We ran r2SCAN+rVV10 on CuSb3 in R-3m and found that its total spin moment is 0.00 μB/formula unit.